{"compound": "Sn2AgMgSr", "space_group": "I-4m2, no. 119", "method": "HSE03", "unit cell volume (10 atoms) [Å³]": 267.6}
{"compound": "MgSrLiSiN3", "space_group": "C2/m, no. 12", "method": "PBEsol", "unit-cell volume [Å³]": 344.2, "number of formula units Z": 4}